Computed values

## ZrTeSeS [P2₁/m]
r2SCAN+rVV10 results
volume of the unit cell (8 atoms): 196.3 Å³

## SiO₂ [C2]
SevenNet-0+D3(BJ) (machine-learned potential) results
volume of the unit cell (Z = 8): 412.0 Å³
volume per atom: 17.17 Å³

## ordered Si₀.₅Ge₀.₅ [C2/m]
PET-MAD-S 1.6 (machine-learned potential) results
volume of the unit cell (16 atoms): 342.2 Å³

## vacancy-ordered double perovskite TiRb₂Cl₆ [Fm3̄m]
DFT (PBE) results
volume of the unit cell: 1080 Å³
number of atoms in the cell: 36
volume per atom: 29.99 Å³

## CuRbCl₃ [I4/mcm]
r2SCAN meta-GGA results
volume of the unit cell: 491.0 Å³
number of formula units Z: 4

## TaTiC2 [P-6m2]
PET-MAD-S 1.6 (machine-learned potential) results
volume of the unit cell (12 atoms): 139.7 Å³
volume per atom: 11.64 Å³

## MoRu3 [Cmcm]
r2SCAN meta-GGA results
volume of the unit cell: 223.5 Å³
number of atoms in the cell: 16
volume per atom: 13.97 Å³

## RhIr₂CoY₂ [C2/m]
HSE06 hybrid DFT results
volume of the unit cell: 201.4 Å³
number of atoms in the cell: 12

## AlScN₂ [P4/mmm]
MACE-MPA-0 (machine-learned potential) results
volume of the unit cell: 40.95 Å³
number of formula units Z: 1

## SnInCo₂Ir₂Hf₂ [P4̄m2]
DFT (PBEsol) results
volume of the unit cell: 127.3 Å³
number of formula units Z: 1

## LiSr2Cu2O2Se2 [I4/mmm]
r2SCAN+rVV10 results
volume of the unit cell: 300.2 Å³
number of atoms in the cell: 18

## BiCaTe₃ [C2/m]
DFT (PBEsol) results
volume of the unit cell (Z = 4): 787.6 Å³
volume per atom: 39.38 Å³

## MgCuLiS₂ [P3̄m1]
r2SCANh results
volume of the unit cell: 155.4 Å³
number of formula units Z: 2
volume per atom: 15.54 Å³

## Ti₂LaKO₆ [Pmm2]
DFT (PBE) results
volume of the unit cell (Z = 1): 123.4 Å³
volume per atom: 12.34 Å³

## Mo₄Bi₃AlN₁₂ [C2]
PET-OMAD-S (machine-learned potential) results
volume of the unit cell: 567.2 Å³
number of atoms in the cell: 40
volume per atom: 14.18 Å³

## PbScAsBr₂ [P6̄m2]
rVV10 results
volume of the unit cell (5 atoms): 189.5 Å³

## CuZn2BS4 [I-4]
vdW-DF-cx+U results
volume of the unit cell: 259.9 Å³
number of atoms in the cell: 16

## MoN [P6₃/mmc]
HSE12 results
volume of the unit cell (Z = 4): 77.76 Å³

## NaK₇Si₈ [Pa3̄]
r2SCAN meta-GGA results
volume of the unit cell: 2022 Å³
number of formula units Z: 4

## matlockite-type BiOBr
PET-OMAD-S+D3(BJ) (machine-learned potential) results
remark: doubtful: it relaxed to a cell whose proportions differ from the given one's by over 8%
volume of the unit cell (Z = 2): 116.2 Å³

## Cm5Tc2O12 [C2/m]
r2SCAN meta-GGA results
volume of the unit cell: 535.4 Å³
number of atoms in the cell: 38

## VTaNiO₆ [C2/m]
r2SCAN meta-GGA results
volume of the unit cell: 385.6 Å³
number of formula units Z: 4

## ZnMg₃S₄ [P4̄3m]
r2SCAN meta-GGA results
volume of the unit cell: 175.1 Å³
number of formula units Z: 1
volume per atom: 21.89 Å³

## witherite (BaCO3) [Pnma]
HSEsol results
volume of the unit cell: 296.2 Å³
number of atoms in the cell: 20

## BiIn₂P [I4̄2d]
HSE06+D3 results
volume of the unit cell: 478.2 Å³
number of formula units Z: 4

## AuIrV₆ [Pm3̄]
PET-OMat-S (machine-learned potential) results
volume of the unit cell (Z = 1): 112.3 Å³

## CuAu I
EAM (force field) results
remark: doubtful: it relaxed to a cell whose proportions differ from the given one's by over 8%
volume of the unit cell (2 atoms): 28.22 Å³
volume per atom: 14.11 Å³

## ordered AgCl₀.₅Br₀.₅ [P4/nmm]
PET-MAD-S 1.6 (machine-learned potential) results
volume of the unit cell (8 atoms): 183.5 Å³

## InScY₂As₄ [I4̄m2]
PET-MAD-S 1.6 (machine-learned potential) results
volume of the unit cell: 376.6 Å³
number of atoms in the cell: 16
volume per atom: 23.54 Å³

## CdAg₂GeS₂Te₂ [Fmm2]
PET-OMat-S (machine-learned potential) results
volume of the unit cell (Z = 4): 900.6 Å³

## Co3InC [Pm-3m]
r2SCAN meta-GGA results
volume of the unit cell: 56.00 Å³
number of formula units Z: 1

## BiPdMg₄ [C2/c]
r2SCAN meta-GGA results
volume of the unit cell: 549.6 Å³
number of formula units Z: 4